First-principles data

CuSiF6 (space group P-1) by r²SCAN => C11 85.9 GPa, C12 1.4 GPa, C13 37.4 GPa, C22 63.7 GPa, C23 34.8 GPa, C33 125 GPa
beta-Gd₂B₄O₉ by r²SCAN => C44 96.6 GPa, C55 83.8 GPa, C66 91.2 GPa, C14 -26.2 GPa, C15 -21.2 GPa, C16 11.8 GPa
CrTa2O6 (space group P21/c) by r2SCAN+U => C11 242 GPa, C12 149 GPa, C13 116 GPa, C22 236 GPa, C23 111 GPa, C33 313 GPa
NaNp2F9 (space group Pnma) by r²SCAN => C11 205 GPa, C12 26.9 GPa, C13 63.1 GPa, C22 110 GPa, C23 46.2 GPa, C33 152 GPa
hexagonal HfZrCTe (space group P6₃mc) by r²SCAN => C11 264 GPa, C12 77.3 GPa, C13 87.4 GPa, C33 283 GPa, C44 112 GPa
ScZr2Mn9 (space group C2) by r²SCAN => C11 159 GPa, C12 31.0 GPa, C13 17.5 GPa, C22 150 GPa, C23 30.0 GPa, C33 160 GPa
monoclinic K₃Ba₂UO₆ (space group C2/m) by r2SCAN+U => C44 16.6 GPa, C55 24.3 GPa, C66 33.2 GPa, C15 3.4 GPa, C25 -4.4 GPa, C35 -2.5 GPa
Ba2MoO5 (space group Pna21) by r²SCAN => C44 43.5 GPa, C55 31.4 GPa, C66 45.7 GPa
triclinic Ba₂LaGaS₅ (space group P1̄) by r2SCAN+rVV10 => C44 18.7 GPa, C55 19.5 GPa, C66 26.3 GPa, C14 2.8 GPa, C15 -1.0 GPa, C16 -8.1 GPa
Ba2CaSnS4 (space group P2/m) by r2SCAN+rVV10 => C44 38.8 GPa, C55 40.2 GPa, C66 29.6 GPa, C15 -14.3 GPa, C25 13.8 GPa, C35 1.4 GPa
triclinic C₁₂H₁₇ClN₂OS (space group P1̄) by r2SCAN+rVV10 => C11 18.8 GPa, C12 7.3 GPa, C13 5.1 GPa, C22 24.4 GPa, C23 11.7 GPa, C33 25.1 GPa
hexagonal Mg₆NiAg₂ (space group P6̄2m) by r²SCAN => C11 92.8 GPa, C12 48.8 GPa, C13 46.1 GPa, C33 69.3 GPa, C44 35.6 GPa
tetragonal TaRu₂Zn (space group P4/mmm) by r²SCAN => C11 399 GPa, C12 177 GPa, C13 166 GPa, C33 354 GPa, C44 92.4 GPa, C66 134 GPa
NaBi2Sb3O11 (space group Pn-3) by r²SCAN => C11 248 GPa, C12 63.0 GPa, C44 44.6 GPa
MgPd3Ag (space group C2/c) by r²SCAN => C11 214 GPa, C12 106 GPa, C13 81.5 GPa, C22 206 GPa, C23 95.2 GPa, C33 223 GPa
tetragonal MnGa (space group I4₁/amd) by r²SCAN => C11 159 GPa, C12 126 GPa, C13 54.0 GPa, C33 203 GPa, C44 77.2 GPa, C66 121 GPa
CaSnO3 (space group C2/c) by r²SCAN => C44 78.9 GPa, C55 91.8 GPa, C66 72.1 GPa, C15 2.8 GPa, C25 13.4 GPa, C35 17.3 GPa
triclinic Ag₄Al₃ (space group P1̄) by r²SCAN => C11 174 GPa, C12 78.5 GPa, C13 73.6 GPa, C22 140 GPa, C23 76.6 GPa, C33 173 GPa
monoclinic Ti₄VZn (space group C2/m) by r²SCAN => C11 154 GPa, C12 107 GPa, C13 82.2 GPa, C22 174 GPa, C23 76.9 GPa, C33 188 GPa
monoclinic W₂MoAl₈ (space group C2/m) by r²SCAN => C11 334 GPa, C12 92.2 GPa, C13 62.8 GPa, C22 282 GPa, C23 117 GPa, C33 286 GPa
tetragonal CaIrGe₃ (space group I4mm) by r²SCAN => C11 155 GPa, C12 56.4 GPa, C13 76.1 GPa, C33 165 GPa, C44 34.4 GPa, C66 34.6 GPa
monoclinic NaV(HPO₄)₂ (space group C2/c) by r2SCAN+U => C11 64.7 GPa, C12 87.8 GPa, C13 28.7 GPa, C22 173 GPa, C23 48.0 GPa, C33 181 GPa
monoclinic Cu₅Ge (space group C2/m) by r²SCAN => C46 1.7 GPa
tetragonal Ba₂NiO₄ (space group I4/mmm) by r2SCAN+U => C11 170 GPa, C12 70.6 GPa, C13 51.0 GPa, C33 165 GPa, C44 34.2 GPa, C66 64.2 GPa
monoclinic ScGa₃N₄ (space group Cm) by r²SCAN => C11 289 GPa, C12 110 GPa, C13 127 GPa, C22 313 GPa, C23 117 GPa, C33 291 GPa
tetragonal Rh₃SnB (space group P4/mbm) by r²SCAN => C11 313 GPa, C12 170 GPa, C13 159 GPa, C33 351 GPa, C44 62.3 GPa, C66 86.5 GPa
hexagonal ScFe₃Si₂ (space group P6/mmm) by r²SCAN => C11 295 GPa, C12 78.1 GPa, C13 65.4 GPa, C33 356 GPa, C44 89.3 GPa
tetragonal AgZn₂AlTe₄ (space group I4̄2m) by r2SCAN+rVV10 and r2SCAN => C11 69.6 GPa, C12 41.6 GPa, C13 43.2 GPa, C33 68.4 GPa, C44 28.5 GPa, C66 28.2 GPa
monoclinic Pr₂SiO₄Te by r²SCAN => C11 112 GPa, C12 48.7 GPa, C13 55.0 GPa, C22 175 GPa, C23 63.4 GPa, C33 159 GPa
monoclinic Ba₃Ca₂Au₄ (space group C2/m) by r²SCAN => C11 25.0 GPa, C12 20.9 GPa, C13 17.1 GPa, C22 42.2 GPa, C23 25.7 GPa, C33 44.9 GPa
monoclinic Cu₂GaAlSe₂S₂ (space group C2) by r²SCAN => C11 134 GPa, C12 64.9 GPa, C13 36.1 GPa, C22 109 GPa, C23 63.7 GPa, C33 133 GPa
monoclinic SrSn₃S₄ (space group Pm) by r2SCAN+rVV10 and r2SCAN => C11 58.2 GPa, C12 40.4 GPa, C13 18.0 GPa, C22 86.7 GPa, C23 19.7 GPa, C33 84.3 GPa